First-principles data

Formula  Symmetry  Functional  Formation energy [eV per atom]
Ag2 Au1 Sb1 Sn2  #166  r2SCAN meta-GGA  0.23
Co3PtAl4  P4/mmm  r2SCAN meta-GGA  -0.65
Cr1 F8 Li5  #65  r2SCAN+U  -3.12
ordered In0.4Al0.6Sb  #5  r2SCAN+rVV10  -0.22